Calculated properties

Calculations on NdHF₁₀B₂ (P2₁/m, No. 11) with DFT-HSE06 (remark: 4f levels left out) yield a calculated least direct gap of 10.07 eV.

With r²SCAN+rVV10, we obtain for a B₁₄As₃P₁₁(211) slab (C2, No. 5) a surface energy of 2.18 J/m².